DFT results

| Formula | Symmetry | Method | Remark | Bulk over shear modulus | Longitudinal sound speed [km/s] | Transverse sound speed [km/s] | Mean sound speed [km/s] | Debye temperature [K] | Minimum lattice thermal conductivity [W/(m K)] |
|---|---|---|---|---|---|---|---|---|---|
| tetragonal Ni4Zn | I4/m | DFT (r2SCAN) | metallic, and in good metals electrons carry most of the heat | 2.30 | 5.81 | 3.05 | 3.41 | 458 | 1.3 |
| WCrAl2 | P4mm | DFT (r2SCAN) | metallic, and in good metals electrons carry most of the heat | 1.56 | 6.34 | 3.73 | 4.13 | 509 | 1.3 |
| hexagonal EuCdSn | P6_3mc | DFT (r2SCAN) | metallic, and in good metals electrons carry most of the heat | 1.38 | 3.44 | 2.09 | 2.31 | 227 | 0.46 |
| trigonal Ba3CaIr2O9 | P-3m1 | DFT (r2SCAN) | metallic, and in good metals electrons carry most of the heat | 1.83 | 5.63 | 3.16 | 3.52 | 434 | 1.1 |
| rhombohedral ScNbMn4 | R3m | DFT (r2SCAN) | metallic, and in good metals electrons carry most of the heat | 0.87 | 5.20 | 3.50 | 3.82 | 455 | 1.1 |
| tetragonal Ni8Sn | I4/mmm | DFT (r2SCAN) | metallic, and in good metals electrons carry most of the heat | 2.33 | 5.71 | 2.98 | 3.33 | 440 | 1.3 |
| ScPd2AgGa2 | P-3m1 | DFT (r2SCAN) | metallic, and in good metals electrons carry most of the heat | 2.99 | 4.53 | 2.18 | 2.45 | 287 | 0.77 |
| orthorhombic Mg3Ag3Au2 | Pmmm | DFT (r2SCAN) | metallic, and in good metals electrons carry most of the heat | 3.79 | 3.59 | 1.59 | 1.79 | 205 | 0.56 |
| C8H6Cl3NO | Pc | r2SCAN+rVV10 | - | 2.10 | 3.62 | 1.96 | 2.18 | 288 | 0.82 |
| NdFeSi2 | Cmcm | DFT (r2SCAN) | metallic, and in good metals electrons carry most of the heat | 1.48 | 5.75 | 3.43 | 3.80 | 434 | 1.0 |
| monoclinic Co4Si5 | P2_1/m | DFT (r2SCAN) | metallic, and in good metals electrons carry most of the heat | 1.63 | 7.79 | 4.52 | 5.02 | 655 | 1.8 |
| InRuF6 | C2/m | r2SCAN+rVV10 | - | 2.33 | 4.04 | 2.11 | 2.36 | 298 | 0.83 |
| MgZnV2O6 | Cm | r2SCAN+U | - | 2.92 | 6.37 | 3.09 | 3.47 | 438 | 1.3 |
| tetragonal PrCoGe | P4/nmm | DFT (r2SCAN) | metallic, and in good metals electrons carry most of the heat | 1.71 | 4.18 | 2.40 | 2.66 | 289 | 0.67 |
| monoclinic Sr4LaO(BO3)3 | Cm | DFT (r2SCAN) | - | 2.81 | 5.60 | 2.75 | 3.09 | 376 | 1.0 |
| Mg6NiCoO8 | P4/mmm | r2SCAN+U | - | 1.40 | 8.86 | 5.35 | 5.92 | 837 | 2.5 |
| mixed-valence perovskite CsAuCl3 | - | r2SCAN+rVV10 | - | 2.15 | 2.57 | 1.38 | 1.54 | 149 | 0.31 |
| orthorhombic PtP2O6 | Pmna | DFT (r2SCAN) | - | 1.75 | 3.73 | 2.12 | 2.36 | 294 | 0.78 |
| monoclinic Yb2ZnOsO6 | C2/m | DFT (r2SCAN) | - | 3.53 | 4.79 | 2.17 | 2.45 | 321 | 0.99 |
| orthorhombic La3As2P | Immm | r2SCAN+rVV10 | - | 1.60 | 4.86 | 2.83 | 3.14 | 305 | 0.62 |
| orthorhombic CaZnSnO4 | Imma | DFT (r2SCAN) | - | 4.42 | 5.82 | 2.43 | 2.74 | 346 | 1.1 |
| cubic Ti3ZnN | Pm-3m | DFT (r2SCAN) | metallic, and in good metals electrons carry most of the heat | 1.74 | 7.52 | 4.29 | 4.77 | 594 | 1.6 |
| triclinic C12H16BN6NaS3 | P-1 | r2SCAN+rVV10 | - | 1.99 | 3.79 | 2.08 | 2.32 | 314 | 0.92 |
| triclinic Mo3S4 | P-1 | DFT (r2SCAN) | metallic, and in good metals electrons carry most of the heat | 1.51 | 6.25 | 3.71 | 4.10 | 482 | 1.2 |